DFT results

- chalcopyrite LiInS2 (I-42d): GGA-PBEsol min. optical phonon freq. at Γ (imag. as negative) 82.65 cm^-1, relative permittivity ε_r (electronic contribution, averaged over directions) 5.133, mean long-wavelength refractive index 2.266, Δn (n_e − n_o) 0.069 [measured: LiInS2 (Pna21): refractive index = 2.2265 (single crystal, at 650 nm, middle principal value, as-grown)]
- InSnSbSe (R3m, #160): HSE06 + SOC undoped electrical conductivity over relaxation time along the a axis at 300 K 17 ×10¹⁸ per Ω m s, undoped electrical conductivity over relaxation time along the a axis at 600 K 19 ×10¹⁸ per Ω m s, undoped electrical conductivity over relaxation time along the a axis at 900 K 22 ×10¹⁸ per Ω m s, undoped electrical conductivity over relaxation time along the c axis at 300 K 2.8 ×10¹⁸ per Ω m s, undoped electrical conductivity over relaxation time along the c axis at 600 K 3.1 ×10¹⁸ per Ω m s, undoped electrical conductivity over relaxation time along the c axis at 900 K 3.4 ×10¹⁸ per Ω m s
- Mn3CoAl4 (P4/mmm, #123): r²SCAN net magnetic moment μ 0.29 Bohr magnetons per atom
- Pb2AlBiO6 (Fm-3m, #225): r2SCAN+rVV10 calculated direct band gap 0.669 eV
- Sr3V2O8 (R-3m), Sr 3d5/2 core level: HSE core-electron binding energy (CEBE) measured from the VB top 129.44 eV
- Au2AgIn2Sn (P-4m2), -1.5% biaxial strain in the (001) plane: HSE min. optical phonon freq. at Γ (imag. as negative) 40.82 cm^-1
- ordered CaMgGe0.5Si0.5 (P4mm, #99): r²SCAN ⟨ω_ph⟩ 188 cm^-1, Θ_D from the first moment of the phonon DOS 360 K, largest phonon band gap 0 cm^-1, zero-point energy (ZPE) 34.9 meV per atom, isochoric specific heat capacity (298 K) 0.605 kJ/(kg K)
- amorphous Al53Si34Y13 oxide: r2SCAN+rVV10 (remark: a learned potential made the glass) specific heat capacity in the harmonic approximation at 100 K 0.232 kJ/(kg K), specific heat capacity in the harmonic approximation at 150 K 0.377 kJ/(kg K), specific heat capacity in the harmonic approximation at 200 K 0.501 kJ/(kg K), specific heat capacity in the harmonic approximation at 250 K 0.603 kJ/(kg K), specific heat capacity in the harmonic approximation at 300 K 0.685 kJ/(kg K), specific heat capacity in the harmonic approximation at 400 K 0.803 kJ/(kg K)
- ScAlTe2 (P-6m2, #187), periodic 2/2 multilayer: r2SCAN+D3(BJ)-ATM density of states within about 0.4 eV of the Fermi energy 0.483 states/eV per atom
- YAl7N8 (Cm), Pr on Y's site, in the growth that favours it most: r2SCAN with HSE06 band edges (remark: further charges may be stable) defect formation energy at mid-gap 1.02 eV
- Th3P4-type Nd3S4(110) slab, Nd termination above S: r²SCAN WF 2.39 eV
- Ta4Fe7Ge6 (Im-3m, #229): r²SCAN (remark: metallic, and in good metals electrons carry most of the heat) K/G 1.85, longitudinal speed of sound 5.15 km/s, S-wave velocity V_S 2.89 km/s, average elastic wave velocity v_m 3.21 km/s, T_Debye 399 K, glass limit of κ_lat 1.1 W/m·K
- V2Pd3 (I4/mmm, #139): r²SCAN maximum sphere-projected spin moment 1.72 μB
- Cs3CdI5 (Pnma, #62): r2SCAN+rVV10 average volume per atom 47.8 Å³/atom
- TlGa2Cl8 (C2/m, #12): r2SCAN+rVV10 per-atom electron population of the occupied Tl(6s) states 1.5, occupied Tl 6s band center relative to the valence band maximum -4.16 eV, per-atom electron population of the occupied Tl(6p) states 1.0, per-atom electron population of the occupied Ga(4s) states 0.9, occupied Ga 4s band center relative to the valence band maximum -8.61 eV, per-atom electron population of the occupied Ga(4p) states 1.5
- Y2Se2S (Cmcm, #63): HSE06 + SOC intrinsic carrier density at 600 K 1.5e+14 per cm³, intrinsic carrier density at 900 K 1.8e+16 per cm³
- CaGa2O4 (Pna21, #33), Ca-site Li, on the 4a site, fractional coordinates 0.18, 0.49, 0.05: r2SCAN with HSE06 band edges acceptor level (0/-) above E_v 1.71 eV, acceptor level (0/-) below E_c 3.16 eV
- benitoite-type BaSi4O9, Ba vacancy defect: r2SCAN with HSE06 band edges (remark: further charges may be stable) number of unpaired spins in charge state -1 1, number of unpaired spins in charge state -2 0.00
- NaGaGe2O6 pyroxene, 600 K: r²SCAN phonon frequency below which 50% of the heat is carried for a grain size of 100 nm 74 cm^-1, phonon frequency below which 90% of the heat is carried for a grain size of 100 nm 322 cm^-1
- PbZrO3 (Imma), holes: HSE06 + SOC 600 K Seebeck coefficient when doped to 1e+18 carriers per cubic centimeter 622 uV/K, 600 K Seebeck coefficient when doped to 1e+19 carriers per cubic centimeter 425 uV/K, 600 K Seebeck coefficient when doped to 1e+20 carriers per cubic centimeter 237 uV/K, 600 K Seebeck coefficient when doped to 1e+21 carriers per cubic centimeter 95 uV/K
- Ca2Ir2Ga (C2/c, #15): r²SCAN D(E_F) with spin-orbit interaction 0.62 per eV per atom
- NbTiMo2 (F-43m), on the lattice of NbWMo2: GGA-PBEsol calculated band gap 0.00 eV
- Ta6CrGa2 (P-62m, #189): r²SCAN CIELAB lightness L* 78, redness (a*) 1, b* (CIELAB color) 3, CIELAB chroma 3
- AcRhH6 (R-3m, #166): HSE calculated min. direct gap 3.39 eV, calculated band gap including spin-orbit coupling 3.11 eV, calculated lowest direct energy gap with spin–orbit effects 3.34 eV